Task: estimate the PBEsol result for Fe$_5$Hf (space group #216) (+2.4% uniaxial strain parallel to [110]).
Answer: net spin moment 1.69 μB/atom

Task: estimate the r²SCAN+rVV10 result for Ga$_2$Cu$_2$Te$_3$S (space group #5) (at T = 600 K).
Answer: cutoff frequency for 50% of the phonon heat transport in 100 nm grains 45 cm⁻¹ and cutoff frequency for 90% of the phonon heat transport in 100 nm grains 81 cm⁻¹

Q: What does r2SCAN give for GaInZn$_2$O$_5$ (10$\bar{1}$0) (space group #194) (Zn$_2$O$_3$-terminated, with In$_2$Ga$_2$O$_4$ beneath, from the bulk band edges)?
A: The conduction band minimum below the vacuum level is 4.58 eV.

Task: estimate the r2SCAN result for GaZr$_4$N$_2$ (space group #63).
Answer: stiffness matrix element C$_{44}$ 94.9 GPa, stiffness matrix element C$_{55}$ 118 GPa and stiffness matrix element C$_{66}$ 141 GPa

Q: What does r2SCAN give for NbInS$_2$ (space group #187)?
A: The shear modulus is 32.9 GPa, the modulus of elasticity in tension is 82.7 GPa, the Poisson's ratio σ is 0.26, the density is 5.41 g/cc, the bulk modulus under hydrostatic loading is 55.6 GPa and the universal elastic anisotropy index is 2.1.

Q: What does r²SCAN+rVV10 give for Ag1 La1 P2 Se6 (space group P-31c, trigonal)?
A: The E$_{hull}$ is 53 meV/atom, the cohesion energy is 3.73 eV/atom and the density is 4.80 g/cc.

Task: estimate the r²SCAN+rVV10 result for CuTeSe$_2$ (space group #8).
Answer: N(E$_F$) with SOC 0.29 per eV per atom

Task: estimate the r2SCAN result for La2IrAg (space group Pnma).
Answer: shortest La–Ir bond length 2.92 Å and shortest Ir–Ag bond length 3.05 Å

Q: What does r2SCAN give for a Ru$_2$Si contact on AlP(001)?
A: The interface energy per unit area is 1.25 J m⁻².

Q: What does r2SCAN give for the La–Ti antisite pair in TiLaGe (space group #129) (charge: 0)?
A: The energy cost of swapping two nearby atoms is 2.64 eV.

Q: What does r²SCAN+SOC give for HgAgHf$_4$N$_2$ (space group #187) (superlattice with 1/1 periodicity)?
A: The formation energy is -1.02 eV/atom.

Task: estimate the r²SCAN+U result for Sn$_2$CoO$_5$ (100) (space group #63) (Sn2CoO5-terminated, with Sn2CoO5 beneath, from the bulk band edges).
Answer: conduction band minimum below the vacuum level 4.34 eV

Q: What does HSE06 + spin-orbit coupling give for electrons in the conduction band of SrMgS$_2$O$_8$ (space group #148)?
A: The (PF/τ)_max (300 K) is 2.9 ×10¹⁰ W/(m K² s), the (PF/τ)_max (600 K) is 7.9 ×10¹⁰ W/(m K² s) and the (PF/τ)_max (900 K) is 18 ×10¹⁰ W/(m K² s).

Q: What does r²SCAN + spin-orbit coupling give for BaSrAs6 (space group Cm) (remark: The undoped crystal's own electrons and holes change the coefficient by 10 μV/K or more up to 10²⁰ per cm³ at 300 K, up to 10²⁰ at 600 K and up to 10²⁰ at 900 K, and the second set's often at heavier doping and lower temperature too. Those values, of which some even have their sign reversed, hang on the overlap, and on giving electrons and holes the same relaxation time. r2SCAN can close a real gap. HSE06 gives these bands a gap of 0.03 eV)?
A: The 300 K undoped thermopower along the axis of third-highest σ is -17 uV/K, the 600 K undoped thermopower along the axis of third-highest σ is -74 uV/K and the 900 K undoped thermopower along the axis of third-highest σ is -121 uV/K.

Task: estimate the r2SCAN result for SnGa$_6$Mg (space group #38).
Answer: L* 95, colour parameter a* 0.00, yellowness (b*) 0.00 and C* (CIELAB color) 0.00

Q: What does PBEsol give for ordered Ta$_{0.5}$Nb$_{0.5}$N (space group #44) (remark: doubtful)?
A: The static k value is 25.2.

Task: estimate the r²SCAN+rVV10 result for C$_{15}$H$_{10}$Cl$_3$HgN$_3$O (space group #2).
Answer: volume 11.4 A^3/atom

Task: estimate the PET-OMAD-S (machine-learned potential) result for ordered Cs$_{0.5}$K$_{0.5}$S (space group #189).
Answer: Debye temperature from elastic constants 183.7 K

Task: estimate the r²SCAN+rVV10 result for the InS(100)/YF$_3$(010) interface.
Answer: work of separation (WoS) 0.202 J m⁻², shortest interatomic distance across the interface 2.39 Å and interface dipole 0.165 eV

Q: What does LDA give for a Se$_{O}$ center in a sheet of Ge$_2$O$_3$ (1/18 substitution) (remark: doubtful)?
A: The conduction band minimum below the vacuum level is 2.88 eV.

Task: estimate the r²SCAN+DMFT at 600 K with a fixed double counting, paramagnetic result for GaCo$_5$ (space group #12) (double counting: fixed, kelvin: 600).
Answer: DMFT gap in the paramagnetic phase 0.0 eV

Task: estimate the r2SCAN result for FeMn$_4$W (space group #65).
Answer: formation energy 0.13 eV/atom

Q: What does r2SCAN give for the (10-11) surface of PbSb2O6-type SrSb2O6 (space group P-31m) (ending in O over O and Sb, from the bulk band edges)?
A: The conduction band minimum below the vacuum level is 4.19 eV.

Q: What does r²SCAN+U give for Pd$_4$NiO$_5$ (space group #84)?
A: The bulk modulus B is 174 GPa.

Q: What does WC give for AgAuCl$_6$ (space group #148)?
A: The lowest ω$_{opt}$(Γ) (< 0 if imaginary) is 46.61 cm⁻¹.

Q: What does r²SCAN+U give for FrNiSe$_2$O$_8$ (space group #2)?
A: The antiferromagnetic-to-paramagnetic transition temperature is 2.4 K, the magnetic transition temperature (MFA) is 5.2 K, the θ$_{CW}$ is -0.68 K, the energy span of the magnon dispersion is 3.6 meV and the largest spin-wave velocity is 1.4 km/s.

Q: What does r2SCAN give for GaAgSr (space group #194)?
A: The average partial charge on strontium by Bader partitioning is 1.38 e, the average partial charge on silver by Bader partitioning is -0.90 e and the average partial charge on gallium by Bader partitioning is -0.48 e.

Task: estimate the r²SCAN shifted to the HSE06 gap result for TlC$_3$H$_2$S (space group #2).
Answer: refractive index at 589 nm for light polarized at 6° to a 2.48, n(589 nm, E nearly ⊥ ac) 2.53 and refractive index n for 589 nm light polarised at 5° to the c axis 2.84

Q: What does HSE06 give for hcp aluminium (+0.8% uniaxial strain parallel to [0001])?
A: The ⟨v$_F$⟩ is 16.50 10⁵ m/s, the strain-induced change in total energy is 0.427 meV/atom and the longitudinal stress in uniaxial tension (+) or compression (−) is 1.143 GPa.

Q: What does PBEsol give for a neutral V$_{Mo}$ center in Mo$_2$TiGe$_6$ (space group #21) (36-atom host supercell)?
A: The density of states within about 0.4 eV of the Fermi energy is 0.412 states/eV per atom.

Q: What does r2SCAN give for ordered ThTe$_{1.5}$Se$_{1.5}$ (space group #6)?
A: The net spin moment is 0.00 μB/atom.

Task: estimate the r²SCAN+rVV10 result for SnCeRb$_2$S$_4$ (space group #10).
Answer: tin electric field gradient (V$_{zz}$) 1.25 ×10²¹ V/m² and asymmetry parameter η of the Sn EFG tensor 0.68